Simulation summary

CoCrYSi<sub>2</sub> [No. 129], double counting: fixed, bands: r2scan, kelvin: 600 / r2SCAN+DMFT at 600 K with a fixed double counting / magnetic-ion contribution to the states at the poorer edge of the DMFT gap (0 if there is no gap or a wide band sets it): 0.00 %
MnVY<sub>2</sub>C<sub>3</sub> [No. 12], double counting: fixed, bands: r2scan, kelvin: 600 / r2SCAN+DMFT at 600 K with a fixed double counting / magnetic-ion contribution to the states at the poorer edge of the DMFT gap (0 if there is no gap or a wide band sets it): 0.00 %
Ta<sub>5</sub>Sr<sub>3</sub>O<sub>15</sub> [No. 127] / PBEsol+DMFT at 600 K / magnetic-ion contribution to the states at the poorer edge of the DMFT gap (0 if there is no gap or a wide band sets it): 0.00 %
Ni<sub>4</sub>ScAs<sub>2</sub> [No. 136], double counting: fixed, bands: r2scan, kelvin: 600 / r2SCAN+DMFT at 600 K with a fixed double counting / magnetic-ion contribution to the states at the poorer edge of the DMFT gap (0 if there is no gap or a wide band sets it): 0.00 %
ZnCo<sub>2</sub>Ge [No. 225], double counting: fixed, bands: r2scan, kelvin: 600 / r2SCAN+DMFT at 600 K with a fixed double counting / magnetic-ion contribution to the states at the poorer edge of the DMFT gap (0 if there is no gap or a wide band sets it): 0.00 %
LuFeC [P42/mmc], double counting: fixed, bands: r2scan, kelvin: 600 / r2SCAN+DMFT at 600 K with a fixed double counting / magnetic-ion contribution to the states at the poorer edge of the DMFT gap (0 if there is no gap or a wide band sets it): 0.00 %
Pd<sub>3</sub>NiS [No. 167], double counting: fixed, bands: pbesol, kelvin: 600 / PBEsol+DMFT at 600 K with a fixed double counting / magnetic-ion contribution to the states at the poorer edge of the DMFT gap (0 if there is no gap or a wide band sets it): 0.00 %
CuNi<sub>2</sub>Li<sub>6</sub>N<sub>3</sub> [No. 12] / r2SCAN+DMFT at 600 K with a fixed double counting / magnetic-ion contribution to the states at the poorer edge of the DMFT gap (0 if there is no gap or a wide band sets it): 0.00 %
Fe<sub>7</sub>Sc<sub>3</sub>B<sub>2</sub> [No. 194], u: 6.6, double counting: fixed, bands: pbesol, kelvin: 600 / PBEsol+DMFT at 600 K with U = 6.6 eV and a fixed double counting / magnetic-ion contribution to the states at the poorer edge of the DMFT gap (0 if there is no gap or a wide band sets it): 0.00 %
Cu<sub>5</sub>Co<sub>3</sub> [No. 129] / PBEsol+DMFT at 600 K with a fixed double counting / magnetic-ion contribution to the states at the poorer edge of the DMFT gap (0 if there is no gap or a wide band sets it): 0.00 %
TiMn<sub>2</sub>Te<sub>4</sub> [No. 65], double counting: fixed, bands: pbesol, kelvin: 600 / PBEsol+DMFT at 600 K with a fixed double counting / magnetic-ion contribution to the states at the poorer edge of the DMFT gap (0 if there is no gap or a wide band sets it): 0.00 % / site-averaged persistent magnetic moment μ_Mn in DMFT: 4.16 μ_B
Au<sub>3</sub>Mn [No. 194] / r2SCAN+DMFT at 600 K with a fixed double counting / magnetic-ion contribution to the states at the poorer edge of the DMFT gap (0 if there is no gap or a wide band sets it): 0.00 % / site-averaged persistent magnetic moment μ_Mn in DMFT: 3.93 μ_B
FeMn<sub>3</sub>Ge<sub>2</sub> [No. 38], double counting: fixed, bands: r2scan, kelvin: 600 / r2SCAN+DMFT at 600 K with a fixed double counting / magnetic-ion contribution to the states at the poorer edge of the DMFT gap (0 if there is no gap or a wide band sets it): 0.00 %
CaFe4Al8 [I4/mmm], double counting: fixed, kelvin: 600 / r2SCAN+DMFT at 600 K with a fixed double counting / magnetic-ion contribution to the states at the poorer edge of the DMFT gap (0 if there is no gap or a wide band sets it): 0.00 %
Sr2YCu2GaO7 [Ima2], double counting: fixed, bands: pbesol, kelvin: 600 / PBEsol+DMFT at 600 K with a fixed double counting / magnetic-ion contribution to the states at the poorer edge of the DMFT gap (0 if there is no gap or a wide band sets it): 0.00 %
NiFe<sub>3</sub>Si [No. 160], double counting: fixed, bands: r2scan, kelvin: 600 / r2SCAN+DMFT at 600 K with a fixed double counting / magnetic-ion contribution to the states at the poorer edge of the DMFT gap (0 if there is no gap or a wide band sets it): 0.00 % / site-averaged persistent magnetic moment μ_Fe in DMFT: 1.58 μ_B